At the r²SCAN level, At2 Cs1 Fr1 (P4/mmm) (+1.6% (001) biaxial strain) shows a lattice strain perpendicular to the (001) planes of -0.817 %. According to r²SCAN, Bi1 La2 O2 (I4/mmm) (-1.6% (001) biaxial strain) has a lattice strain perpendicular to the (001) planes of 1.238 %. At the r²SCAN level, Mg5 Ti1 Zr4 (P4/mmm) (+2% (001) biaxial strain) shows a lattice strain perpendicular to the (001) planes of -2.752 %. At the HSE level, Ag1 Al1 Cd2 Te4 (I-42m) (+3% (001) biaxial strain) shows a lattice strain perpendicular to the (001) planes of -4.005 %.